First-principles data

Crystal  Space group  Functional  E_form [eV atom⁻¹]
Ag4Bi3O4S4Sb  I4mm  DFT-PBEsol  -0.68
Br6Tl2Zr  C2/m  DFT-HSE06  -1.39
Au6Ge3Sr  R3  DFT-r2SCAN  -0.19
BiLa3S6  P21/m  DFT-r2SCAN  -1.98